Computed values

compound & symmetry & method & spread of the superconducting gap over the Fermi surface in r2SCAN, with any correction for spin-orbit coupling [%] & London penetration depth without defects in r2SCAN, with any correction for spin-orbit coupling [nm] & coherence length without defects in r2SCAN, with any correction for spin-orbit coupling [nm] & product of λ and the phonons' mean square energy in r2SCAN, with any correction for spin-orbit coupling [meV²] & logarithmic mean energy of the phonons that couple in r2SCAN, with any correction for spin-orbit coupling [meV] \\
\hline
YCBr & No. 12 & r2SCAN & 25 & 71 & 87 & 1231 & 21.4 \\